Computed values

BiSeBr (space group Pmn21) by r²SCAN+D4 → total spin moment 0.00 μB/formula unit
AlNi3Pt4 (space group I4/mmm) by LAK → total spin moment 3.78 μB per formula unit
Sr12Mn6O23 (space group P-1) by r²SCAN+U+rVV10 → magnetic moment 0.00 μB per formula unit
MoPt (space group Pmma) by r²SCAN+rVV10 → magnetic moment 0.00 μB/formula unit
MgTaCo2 (space group Fm-3m) by N12 (remark: other calculations of this phase find no net moment) → net moment per formula unit 0.88 μB
SrPbS2 (space group P4/mmm) by r²SCAN+rVV10 → net magnetic moment 0.00 μB per formula unit
Fe4Co3Mn (space group P4/mmm) by PBE (remark: another spin order may be lower) → net moment per formula unit 16.53 μB
U2Co2Al (space group P4/mbm) by r²SCAN → net moment per formula unit 3.08 μB
Nd4Si2PO8Cl (space group P21/m) by r²SCAN (remark: 4f moments left out) → total spin moment 0.00 μB per formula unit
Na2PuS3 (space group C2/m) by r²SCAN → net magnetic moment 4.00 μB/formula unit
MnPtCu2 (space group P4/mmm) by PBEsol → magnetic moment 4.55 μB/formula unit
NaAgFe2O4 (space group P63/mmc) by r²SCAN+U → total spin moment 0.00 μB per formula unit
Be3Al2Si5C8 (space group R3m) by r²SCAN → total spin moment 0.00 μB/formula unit
Rh6PbAs4 (space group P-6m2) by r²SCAN → magnetic moment 0.00 μB/formula unit
Ca4Mg3Ag2Cd3As8 (space group P3m1) by r²SCAN → net moment per formula unit 0.00 μB
YWB4 (space group Pbam) by r²SCAN → total spin moment 0.00 μB/formula unit
PtSi2O6 (space group C2/m) by r²SCAN+rVV10 → magnetic moment 0.00 μB/formula unit
K2RuONCl5 (space group Pnma) by r²SCAN+rVV10 → total magnetic moment 0.00 μB per formula unit
NaReO4 (space group F-43m) by PBE → total magnetic moment 0.00 μB/formula unit
β-Ga2O3 (space group C2/m) by r²SCAN+rVV10 → magnetic moment 0.00 μB/formula unit
K2LaNdO4 (space group I-4m2) by PBEsol (remark: another spin order may be lower) → net moment 3.00 μB/formula unit
Nb4Mo3Ru (space group Pmmm) by r²SCAN → net moment per formula unit 0.00 μB
Pb3BiNiNb3O13 (space group Cc) by r²SCAN → total spin moment per formula unit 0.00 μB
Co2NiSn (space group F-43m) by LDA (remark: another spin order may be lower) → total spin moment per formula unit 2.15 μB